La2Y3Si4 [P21/c, no. 14] by DFT (r2SCAN) => Drude plasma frequency 1.67 eV, r.m.s. Fermi speed 2.05 ×10⁵ m/s, resistivity–mean free path product (ρλ) 38.4 ×10⁻¹⁶ Ω m², minimum plasma frequency 1.47 eV, max. plasma freq. 1.79 eV, best-axis ρλ 34.1 ×10⁻¹⁶ Ω m²
Sr2LaIrO6 [R-3, no. 148] by DFT (r2SCAN) => Drude plasma frequency 0.65 eV, r.m.s. Fermi speed 1.20 ×10⁵ m/s, resistivity–mean free path product (ρλ) 158 ×10⁻¹⁶ Ω m², minimum plasma frequency 0.59 eV, max. plasma freq. 0.75 eV, best-axis ρλ 121 ×10⁻¹⁶ Ω m²
Y4Ir4Ga [C2/m] by DFT (r2SCAN) => Drude plasma frequency 2.76 eV, r.m.s. Fermi speed 3.50 ×10⁵ m/s, resistivity–mean free path product (ρλ) 25.3 ×10⁻¹⁶ Ω m², minimum plasma frequency 1.93 eV, max. plasma freq. 3.51 eV, best-axis ρλ 17.1 ×10⁻¹⁶ Ω m²
Sr2Ag6Zn3 [R-3c] by DFT (r2SCAN) => Drude plasma frequency 4.82 eV, r.m.s. Fermi speed 6.89 ×10⁵ m/s, resistivity–mean free path product (ρλ) 15.4 ×10⁻¹⁶ Ω m², minimum plasma frequency 4.77 eV, max. plasma freq. 4.92 eV, best-axis ρλ 14.8 ×10⁻¹⁶ Ω m²